Computed values

According to DFT (r2SCAN), the dilute limit of Cr doping in hcp Hf in No. 194 (remark: it replaces Hf) has an impurity solution energy relative to its pure element of 0.85 eV, a dissolution enthalpy under solute-saturated conditions of 0.85 eV, a volume change of -6.1 Å³ per solute atom and an impurity moment μ_imp of 3.7 μ_B.
According to DFT (PBEsol), Y2NiGe(0 1 0) in No. 11 (8.2 Å thin film) has a vacuum work function of 3.33 eV.
At the DFT (r2SCAN) level, CaPd8Pt4 in No. 139 shows an abs. cross section per particle volume (small sphere in water, 400–700 nm) of 16 μm²/μm³ and an abs. cross section per particle volume (small sphere in water, 700–1350 nm) of 3.3 μm²/μm³.
At the MACE-MPA-0 (machine-learned potential) level, Pd5Ni7 in No. 65 shows a bulk modulus K of 180 GPa.
At the DFT (r2SCAN) level, LaYMg2 in P4/mmm shows a Bader partial charge averaged over La sites of 0.51 e, a Bader partial charge averaged over Y sites of 1.00 e and a Bader partial charge averaged over Mg sites of -0.75 e.
At the MACE-MPA-0 (a learned potential that was trained on PBE), at its own relaxed structure and not DFT's level, ICl in No. 14 shows an E_form of -0.16 eV atom⁻¹. In the lab, it shows a formation enthalpy of -8.44 kcal/mol (α, 298 K).
According to DFT (r2SCAN), Nb2Mo2C3 in No. 12 has a Nb 4d projected DOS at the Fermi level (states/eV per Nb atom) of 0.58, a Mo 4d projected DOS at the Fermi level (states/eV per Mo atom) of 0.83 and a C 2p projected DOS at the Fermi level (states/eV per C atom) of 0.11.
According to r²SCAN+rVV10, kermesite (Sb2OS2) in No. 2 has a G-modulus of 20.0 GPa, a Young's modulus of elasticity of 47.4 GPa, a Poisson's ratio σ of 0.19, a calculated density of 4.83 g/cm^3, a bulk modulus B of 23.4 GPa and a Ranganathan–Ostoja-Starzewski anisotropy index of 2.5. When it is measured, the density is 4.6 g/cm³ (kermesite).
At the r²SCAN+U level, Li2Fe(PO4)2 in P-1 shows an effective hole mass 27° away from the [1−11] direction of 1.3 m0 and an effective hole mass 24° away from the [1−1−1] direction of 30 m0.
At the DFT (r2SCAN) level, a crystalline W3ZrN4 gate electrode on a-ZrO2, interfacial oxygen 7 nm⁻² (remark: a learned potential made the glass; this method failed its lab check) shows a metal gate effective work function of 4.773 eV.
According to DFT (r2SCAN), Sc2MgZn8 in Immm has a maximum ρλ over the transport axes of 24.7 ×10⁻¹⁶ Ω m².
According to DFT (r2SCAN), Sr12Ca6Mg in R-3 has a minimum calcium–magnesium bond distance d_min of 3.71 Å, a nearest-neighbour Sr–Sr distance of 3.97 Å and a minimum strontium–calcium bond distance d_min of 4.05 Å.
According to r²SCAN+rVV10, P-6m2 NbN(10-10) on Fm-3m Cs2PtCl6(100) has a d_min (film–substrate) of 3.20 Å and an interfacial dipole of 0.253 eV.
According to DFT (r2SCAN), ZrAg2 in No. 63 has an average Bader volume per Zr atom of 15.8 Å^3 and an average Bader volume per Ag atom of 20.3 Å^3.
According to r²SCANh, zinc-blende BP in F-43m (-2.4% uniaxial strain along [001]) has a calculated VBM–CBM gap of 1.48 eV. In experiments on unstrained BP (F-43m), the band gap is 2.0 eV (298 K).
According to r²SCAN + spin-orbit coupling, RbZn2(SeO3)2(OH) in No. 2 has a hole-band spin splitting of 0.00 meV, a valence-band spin-splitting constant of 0.00 eV Å, a spin-orbit-induced spin splitting in the conduction band of 0.00 meV and a spin-splitting parameter α of the conduction band of 0.00 eV Å.